First-principles data

Ti5NbGa3 [P6_3/mcm] was studied in r2SCAN meta-GGA, where its density of states at the Fermi level equals 0.48 per eV per atom.